Simulation summary

Br6 Ce1 Li2 in P-31m, trigonal was studied in r2SCAN+rVV10, where its highest nuclear quadrupole resonance frequency of bromine equals 20.6 MHz.
Hf1 Pt1 Zn1 in P-62m, hexagonal was studied in DFT-r2SCAN, where its highest nuclear quadrupole resonance frequency of hafnium equals 129 MHz, its Vzz(Zn) equals 1.58 ×10²¹ V/m² and its (Vxx − Vyy)/Vzz at the Zn site equals 0.12.
Cl6 Cs2 P1 Tl1 in Fm-3m, cubic was studied in r2SCAN+rVV10, where its highest nuclear quadrupole resonance frequency of chlorine equals 15.6 MHz.
Within DFT-r2SCAN, Li4Al3Ge3O12Cl in P-43n is found to have a highest nuclear quadrupole resonance frequency of oxygen of 1.55 MHz and a Vzz(Cl) of 0.00 ×10²¹ V/m².